1. Co2Si (space group Pnma): PBE unit cell volume (Z = 4) 127.6 Å³, volume per atom 10.63 Å³
2. LaB6 (space group Pm-3m): PBE unit-cell volume 71.68 Å³, number of atoms in the cell 7
3. ZnNiAuLa (space group No. 160): r²SCAN unit cell volume (hexagonal axes) 242.7 Å³, number of atoms in the cell 12
4. Co5V4P5 (space group No. 82): PBEsol unit cell volume (Z = 2) 364.5 Å³
5. WTi (space group No. 65): PBE unit cell volume (Z = 2) 64.64 Å³
6. Al4LaSi3 (space group No. 166): r²SCAN cell volume (hexagonal axes) 490.3 Å³, number of formula units Z 3, volume per atom 20.43 Å³
7. Pd3Na2Se4 (space group No. 69): r2SCAN+rVV10 unit cell volume 801.5 Å³, number of atoms in the cell 36
8. Ca2Rh3In (space group R-3m): r²SCAN conventional cell volume (hexagonal axes) 344.2 Å³, number of atoms in the cell 18
9. CdLaHg4 (space group No. 123): HSE06 unit-cell volume 151.8 Å³, number of atoms in the cell 6
10. Al6Zn3ZrHf2 (space group No. 12): r²SCAN cell volume 395.1 Å³, number of formula units Z 2
11. NiCoBaP2 (space group No. 119): r²SCAN unit-cell volume (Z = 2) 181.3 Å³, volume per atom 18.13 Å³
12. double perovskite MgPb2TeO6 (space group No. 148): HSE06 conventional cell volume (hexagonal axes, 30 atoms) 381.9 Å³